1. tetragonal VFeCoSi [P4222, #93]: PBEsol cell volume (Z = 4) 174.7 Å³, volume per atom 10.92 Å³
2. Cd4HgS5 [Imm2]: PBEsol cell volume 496.5 Å³, number of formula units Z 2
3. cubic K2CuAlH6 [Fm-3m, #225]: r2SCAN cell volume (Z = 4) 437.2 Å³, volume per atom 10.93 Å³
4. tetragonal MoPdAg2 [P4/nmm, #129]: r2SCAN cell volume (Z = 20) 1306 Å³
5. tetragonal CeTeF [P4/nmm, #129]: MS-B86bl cell volume (Z = 2) 137.9 Å³
6. tetragonal FeCoB [P4/mbm, #127]: PBE cell volume 106.3 Å³, number of atoms in the cell 12
7. monoclinic Zn7NiO8 [Cm, #8]: r²SCAN+U cell volume 753.3 Å³, number of atoms in the cell 64
8. orthorhombic Ag5BiS4 [Immm, #71]: r2SCAN cell volume 432.0 Å³, number of formula units Z 2, volume per atom 21.60 Å³
9. monoclinic BiW2O6 [C2/c, #15]: r2SCAN cell volume 458.6 Å³, number of formula units Z 4
10. trigonal AlGa2N3 [P-3m1, #164]: PET-OMAD-S (machine-learned potential) cell volume (Z = 1) 54.25 Å³
11. rhombohedral Ca4HfAs4 [R-3m, #166]: r2SCAN cell volume (hexagonal axes) 707.9 Å³, number of atoms in the cell 27
12. orthorhombic LaPtAu3 [Imm2, #44]: HSE06 cell volume (Z = 2) 211.6 Å³, volume per atom 21.16 Å³